Simulation summary

Q: What does r2SCAN give for Ca2AgBiS4 [Fmmm, No. 69]?
A: The magnetic moment per formula unit is 0.00 μB.

Task: estimate the r2SCAN result for Mg4ZnNi3O8 [P-6m2] (remark: another spin order may be lower).
Answer: magnetic moment per formula unit 6.00 μB

Task: estimate the r2SCAN result for Ca3LaZn4 [P4/mmm].
Answer: magnetic moment per formula unit 0.25 μB

Task: estimate the PW91 result for Ta2NbMoCo8 [P3m1, No. 156] (remark: another spin order may be lower).
Answer: magnetic moment per formula unit 4.45 μB

Task: estimate the PBEsol result for Mn6RuPdN2 [P4/mmm, No. 123] (remark: doubtful; another spin order may be lower).
Answer: magnetic moment per formula unit 11.81 μB

Task: estimate the HSE06 result for LiSr3TaO6 [R-3c, No. 167].
Answer: magnetic moment per formula unit 0.00 μB

Task: estimate the r2SCAN result for LaAsS [P4/nmm].
Answer: magnetic moment per formula unit 0.00 μB

Q: What does r²SCAN+D4 give for AlTiTe3Cl [P-3m1, No. 164]?
A: The magnetic moment per formula unit is 0.00 μB.

Q: What does r²SCAN+rVV10 give for NaPaSb2 [R-3m, No. 166]?
A: The magnetic moment per formula unit is 0.00 μB.

Q: What does PBEsol give for Mn2NbMoO8 [Pm] (remark: doubtful; another spin order may be lower)?
A: The magnetic moment per formula unit is 7.50 μB.

Task: estimate the HSE06 result for tetragonal antiperovskite Cr3NAs.
Answer: magnetic moment per formula unit 3.51 μB

Q: What does r2SCAN give for SrPt(CN)2 [R-3m, No. 166]?
A: The magnetic moment per formula unit is 0.00 μB.